* Ru2Rh6Pt [#12]: r2SCAN Re εr at 633 nm wavelength -36, imaginary part of the dielectric function at 633 nm 37
* CaPdPtAl5 [Imm2]: r2SCAN Re εr at 633 nm wavelength -3.7, imaginary part of the dielectric function at 633 nm 18